DFT results

Compound, Symmetry, Theory, Remark, Magnetic moment per formula unit [μB]
CoAlF6, "P-1, #2", r²SCAN+U, -, 0.00
Sr3Fe2O5Br2, "I4/mmm, #139", LDA, other calculations of this phase find no net moment, 7.51